| Formula | Space group | Method | Remark | Calculated combined extension of occupied and unoccupied surface states into the gap [eV] | Calculated extension of filled surface states into the gap from the valence band edge [eV] | Calculated intrusion of empty surface bands into the bulk gap [eV] |
|---|---|---|---|---|---|---|
| celestine (SrSO₄) | Pnma, orthorhombic | a search for surface states (r²SCAN) | may differ on a face or cut of like energy | 0.54 | 0.32 | 0.22 |
| Ag2CdSnTe4 | I-4 | a search for surface states (r²SCAN+rVV10) | may differ on a face or cut of like energy; a learned potential puts a cut that couldn't be used 0.07 J/m² lower; a narrow gap among heavy atoms, without spin-orbit coupling | 0.00 | 0.00 | 0.00 |